Simulation summary

* Mo$_2$SSe$_3$ (#6): r2SCAN+rVV10 unit cell volume 123.8 Å³, number of formula units Z 1, volume per atom 20.64 Å³
* Cm$_2$Zr$_2$O$_7$ (#227): r2SCAN meta-GGA unit cell volume (88 atoms) 1217 Å³, volume per atom 13.83 Å³
* germanium ditelluride (#92): OFR2 volume of the conventional unit cell 395.1 Å³, number of formula units Z 4, volume per atom 32.93 Å³
* ScCu$_2$Si (#63): r2SCAN meta-GGA cell volume 231.7 Å³, number of atoms in the cell 16, volume per atom 14.48 Å³
* BiAlSn$_2$O$_8$ (#71): r2SCAN meta-GGA cell volume 280.1 Å³, number of formula units Z 2, volume per atom 11.67 Å³
* Ca$_2$Se$_3$ (#109): r2SCAN meta-GGA unit cell volume (20 atoms) 498.7 Å³
* MoWO5 (Amm2): r2SCAN meta-GGA unit cell volume 183.5 Å³, number of formula units Z 2
* iron digermanide (#136): SevenNet-l3i5 (machine-learned potential) unit-cell volume (Z = 2) 104.9 Å³, volume per atom 17.48 Å³